Computed values

We ran DFT-HSE06 on CsKPaCl6 (space group P-31c) and found that its calculated least direct gap is 3.44 eV.